{"formula": "Hf1 Mo1", "sg": "Fd-3m", "xc": "r²SCAN", "lowest optical-branch frequency at the BZ center (negative for an imaginary mode) [cm-1]": 117.3}
{"formula": "Ag2CuBr2Cl", "sg": "Cmc21", "xc": "r2SCAN+rVV10 shifted to the HSE06 gap", "static refractive index n(0)": 2.18, "ε∞": 4.76, "real part of the complex refractive index at 589 nm": 2.37, "long-wavelength refractive-index anisotropy": 0.136, "birefringence value (Δn) at λ = 589 nm": 0.287, "direct absorption onset at α = 1 μm⁻¹ [eV]": 2.00}